First-principles data

## Zn₆S₂Te₃Se in P1, pressurized to 2 GPa
BEEF-vdW results
hole conductivity effective mass (directional harmonic mean): 0.285 m0

## BaBi₂B₂O₇ in R32
DFT (PBEsol) results
hole conductivity effective mass (directional harmonic mean): 1.282 m0

## Cs6Au2IBr3 in C2
DFT (PBEsol) results
remark: doubtful
hole conductivity effective mass (directional harmonic mean): 1.515 m0

## KNa₅H₄F₂ in Cmmm
r²SCAN+D4 results
hole conductivity effective mass (directional harmonic mean): 1.490 m0
maximum zone-centre vibrational frequency of the computational cell: 984.9 1/cm
ΔH_mix relative to K₃H₂F (I4/mmm) and Na₃H₂F (I4/mmm): 33.16 meV/atom

## C6H3I2NSe3 in P-1
rSCAN results
hole conductivity effective mass (directional harmonic mean): 2.045 m0

## GeCl₂F₃I in Cmce, pressurized to 0.5 GPa
rVV10 results
hole conductivity effective mass (directional harmonic mean): 1.240 m0

## Bi₂PoSe₂ in R3m
r²SCAN+D3(BJ) results
hole conductivity effective mass (directional harmonic mean): 0.293 m0

## C8H10N2 in P21/c, at 2 GPa
rVV10 results
hole conductivity effective mass (directional harmonic mean): 1.479 m0

## SrMgO₂ in P4/nmm
r2SCAN meta-GGA results
remark: doubtful
hole conductivity effective mass (directional harmonic mean): 1.499 m0

## Pb₄SnTe₅ in Immm
HSE06 hybrid DFT results
remark: doubtful
hole conductivity effective mass (directional harmonic mean): 0.098 m0

## InGaAl₄Sb₂As₄ in Cm
r2SCAN meta-GGA results
hole conductivity effective mass (directional harmonic mean): 0.174 m0
ΔH_mix relative to InGaAl₄Sb₆ (Cm) and InGaAl₄As₆ (Cm): 27.80 meV/atom

## K₂Na₄BiAs in Pmm2
r2SCAN meta-GGA results
remark: doubtful: the gap is so narrow that the bands may be inverted
hole conductivity effective mass (directional harmonic mean): 0.189 m0

## Li₃GaI₄ in I4/mmm
DFT (PBEsol) results
hole conductivity effective mass (directional harmonic mean): 0.215 m0
isotropic shear modulus μ (Hill approximation): 12.90 GPa
VRH-averaged elastic modulus E: 32.23 GPa
elastic constant C11: 46.42 GPa
elastic constant C12: 6.52 GPa
elastic constant C13: 9.70 GPa

## CaHfPb₂O₆ in F-43m
r2SCAN meta-GGA results
remark: doubtful
hole conductivity effective mass (directional harmonic mean): 1.486 m0

## AsTaO₄ in P-4m2
r2SCAN meta-GGA results
remark: doubtful
hole conductivity effective mass (directional harmonic mean): 0.726 m0

## Sr₂BiSbO₄BrCl in Pm, pressurized to 8 GPa
TPSS results
hole conductivity effective mass (directional harmonic mean): 1.183 m0

## WMoSSe₃ in Pm, [010] axis strained uniaxially by +1.6%
rev-vdW-DF2 results
hole conductivity effective mass (directional harmonic mean): 0.888 m0
energy difference ΔE with respect to the unstrained lattice: 2.684 meV/atom
uniaxial tensile stress (negative in compression): 2.747 GPa

## rock-salt cadmium sulfide in Fm-3m
SCAN results
remark: doubtful
hole conductivity effective mass (directional harmonic mean): 0.414 m0
expt.: CdS (P63mc): hole mass = 0.8 m_e (density-of-states)

## C₃H₆N₈ in P-1, +2% (001) biaxial strain, out-of-plane dimension fixed
HISS results
remark: doubtful
hole conductivity effective mass (directional harmonic mean): 3.006 m0

## Ba₂SeH₂ in P-3m1
optB88-vdW results
hole conductivity effective mass (directional harmonic mean): 0.651 m0

## Pb₆SeSTe₄ in C2/m
r2SCAN meta-GGA results
remark: doubtful
hole conductivity effective mass (directional harmonic mean): 0.134 m0

## 2H-zinc selenide, [11-20] axis strained uniaxially by +1.5%
DFT (PBEsol) results
hole conductivity effective mass (directional harmonic mean): 0.268 m0
energy difference ΔE with respect to the unstrained lattice: 1.185 meV/atom
uniaxial tensile stress (negative in compression): 1.127 GPa
expt.: unstrained ZnSe (zincblende, F-43m): hole mass = 0.6 m_e

## lanthanum orthoantimonate in C2/c
TASK results
remark: doubtful
hole conductivity effective mass (directional harmonic mean): 3.220 m0

## Li₄Sr₄As₃P in Pm, pressurized to 2 GPa
r2SCAN meta-GGA results
hole conductivity effective mass (directional harmonic mean): 0.354 m0

## In₃GaP₄ in Amm2, +1.5% (001) biaxial strain
DFT (PBEsol) results
hole conductivity effective mass (directional harmonic mean): 0.146 m0
energy difference ΔE with respect to the unstrained lattice: 3.125 meV/atom
mean in-plane stress σ∥ (positive = tensile): 1.397 GPa

## CsRbCaClI₃ in Imm2
DFT (PBEsol) results
remark: doubtful
hole conductivity effective mass (directional harmonic mean): 1.912 m0

## Y₅LaN₆ in C2/m
r2SCAN meta-GGA results
hole conductivity effective mass (directional harmonic mean): 0.423 m0

## GaIn₂N₃ in Imm2
r2SCAN meta-GGA results
hole conductivity effective mass (directional harmonic mean): 0.129 m0
median energy of optical transitions: 5.049 eV

## BaSrIn₄O₈ in P-31m
EV93 results
remark: doubtful
hole conductivity effective mass (directional harmonic mean): 3.432 m0

## ZrSn3S7Se in R3m
DFT (PBEsol) results
hole conductivity effective mass (directional harmonic mean): 0.920 m0

## Sr₃Al₂As₃P in C2
DFT-LDA results
hole conductivity effective mass (directional harmonic mean): 0.284 m0

## C₁₀H₈BrN₃O₂ in P2₁/m, +2% (001) biaxial strain, out-of-plane dimension fixed
rVV10 results
remark: doubtful: the k-points may have missed a band edge, or a crossing of bands
hole conductivity effective mass (directional harmonic mean): 5.298 m0